Calculated properties

h-boron nitride, beryllium at the boron position complexed with a nitrogen antisite on the boron site by HSE06 (remark: shallow levels aren't counted) -> highest stable charge state q_max 1 e, lowest stable charge state -1 e
monoclinic BaO₁₄P₄V₂ [C2/c, #15] by r²SCAN+U -> elastic constant C44 30.1 GPa, elastic constant C55 46.8 GPa, elastic constant C66 53.8 GPa, elastic constant C15 3.8 GPa, elastic constant C25 17.7 GPa, elastic constant C35 12.3 GPa
monoclinic chromium metaphosphate [P2₁/c, #14] by r²SCAN+U -> 3d-projected electron count per Cr site in the occupied bands 4.0, occupied Cr 3d band center relative to the valence band maximum -2.07 eV, 3p-projected electron count per P site in the occupied bands 1.1, occupied P 3p band center relative to the valence band maximum -6.42 eV, 2p-projected electron count per O site in the occupied bands 4.9, occupied O 2p band center relative to the valence band maximum -3.80 eV
Y2FeO5 [Pnma], at 600 K by r²SCAN+U -> lattice contribution to the thermal conductivity parallel to a 2.3 W m-1 K-1, b-axis lattice thermal conductivity 4.3 W m-1 K-1, LTC along the c-axis 2.3 W m-1 K-1
monoclinic Bi₃NiPt [P2₁/m, #11], -0.75% uniaxial strain along [001] by r²SCAN -> volume per atom 23 Å³/atom
monoclinic Cr₂EuKO₈ [C2/m, #12] by r²SCAN -> volume per atom 17 Å³/atom
orthorhombic GeTe₄Zr [Cmc2₁, #36], iodine at the tellurium position, site 4a at 0 0.22 0.42, in the growth that favours it most by r²SCAN+rVV10 with HSE06 band edges -> defect formation energy with EF halfway between the VBM and CBM 1.02 eV
tetragonal Mn₄Sc₄Si₇ [I4/mmm, #139] by r²SCAN -> volume per atom 15 Å³/atom
monoclinic H₂MnO₆Pu [Cm, #8] by r²SCAN -> hole mass along the b-axis 1.0 m0, effective hole mass along a direction tilted 4° from the c axis 1.3 m0, effective hole mass along a direction tilted 4° from the normal to the b–c plane 8.1 m0
amorphous Si89Ba11 oxide by r²SCAN+rVV10 (remark: a learned potential made the glass) -> harmonic heat capacity at 500 K 0.812 J g⁻¹ K⁻¹, harmonic heat capacity at 600 K 0.863 J g⁻¹ K⁻¹
rhombohedral B₂BaO₇Sb₂ [R32, #155], beryllium at the boron position by r²SCAN with HSE06 band edges (remark: further charges may be stable) -> unpaired-electron count n_unp at a net charge of 0 1, unpaired-electron count n_unp at a net charge of -1 0.00
orthorhombic AsPdTm [Pnma, #62] by r²SCAN + spin-orbit coupling (remark: The undoped crystal's own electrons and holes change the coefficient by 10 μV/K or more up to 10¹⁹ per cm³ at 300 K, up to 10²⁰ at 600 K and up to 10²⁰ at 900 K, and the second set's often at heavier doping and lower temperature too. Those values, of which some even have their sign reversed, hang on the gap, and on giving electrons and holes the same relaxation time. r2SCAN usually makes a gap too narrow. In the DFT code and without spin-orbit coupling, HSE06 gives these bands no gap) -> intrinsic Seebeck coefficient at 300 K with DOS scattering 36 uV/K, intrinsic Seebeck coefficient at 600 K with DOS scattering 71 uV/K, intrinsic Seebeck coefficient at 900 K with DOS scattering 76 uV/K